Crystal	Space group	Theory	Result
CoNb2	P-3m1	r2SCAN meta-GGA	conventional cell volume (Z = 2) 94.15 Å³
AgScOSe	P4/nmm	GGA-PBEsol	unit cell volume (8 atoms) 129.1 Å³
Al2Ti5CN2	R-3m	rev-vdW-DF2	cell volume V (hexagonal axes, 30 atoms) 378.6 Å³
LaCoGe3	I4mm	r2SCAN+rVV10	cell volume 183.7 Å³; number of formula units Z 2
Nb5B6	Cmmm	MACE-MPA-0 (machine-learned potential)	volume of the unit cell (Z = 2) 241.2 Å³
Sn2Au3Pd3	Pmm2	PET-OMat-S (machine-learned potential)	volume of the conventional unit cell 142.9 Å³; number of formula units Z 1; volume per atom 17.86 Å³
Zn4PdAg3	R-3m	SevenNet-0 (machine-learned potential)	unit cell volume (hexagonal axes) 386.5 Å³; number of formula units Z 3
Sr2Li2CTe	Pmn21	GGA-PBEsol	unit cell volume 261.0 Å³; number of formula units Z 2
Ca3HoMn4O12	Pm	PBE+U	unit cell volume 220.0 Å³; number of atoms in the cell 20
BiCaSe3	C2/m	GGA-PBEsol	unit cell volume (Z = 4) 603.2 Å³
Mo3W2Si3	Ibam	r2SCAN meta-GGA	unit-cell volume (32 atoms) 455.0 Å³; volume per atom 14.22 Å³
AgAlTe2 (silver aluminium telluride)	I-42d	PET-OMat-S (machine-learned potential)	cell volume (16 atoms) 503.5 Å³
MnZn2	I4/mmm	r2SCAN meta-GGA	cell volume (6 atoms) 85.26 Å³
LiZnCdGaSe4	I-4	GGA-PBEsol	unit-cell volume (Z = 2) 386.1 Å³
MgNiSn2O6	R3	SevenNet-l3i5 (machine-learned potential)	cell volume V (hexagonal axes) 348.5 Å³; number of atoms in the cell 30
Rb8SeSTe2	P2/m	GGA-PBEsol	volume of the unit cell 537.7 Å³; number of formula units Z 1; volume per atom 44.81 Å³
ScAlO3 (scandium orthoaluminate)	Imma	rigid-ion Morse (force field)	volume of the unit cell (20 atoms) 196.3 Å³
Zn2GeTe4	I-42m	r2SCAN+rVV10	unit-cell volume 424.5 Å³; number of formula units Z 2
Ti2ZrHfN4	C2/m	GGA-PBEsol	unit cell volume 167.6 Å³; number of formula units Z 2
NaMgF3	Cmcm	r2SCAN meta-GGA	unit-cell volume 218.0 Å³; number of formula units Z 4
AgAsO2	P21	r2SCAN meta-GGA	unit cell volume 130.8 Å³; number of atoms in the cell 8
Mn3Cs6Cl14	P3	r2SCAN+U+rVV10	cell volume V 804.3 Å³; number of formula units Z 1; volume per atom 34.97 Å³
SnTiZn2O6	R3	SevenNet-0 (machine-learned potential)	unit-cell volume (hexagonal axes, Z = 3) 339.5 Å³; volume per atom 11.32 Å³
Ge2PtSe5S	Cm	rVV10	cell volume 407.9 Å³; number of atoms in the cell 18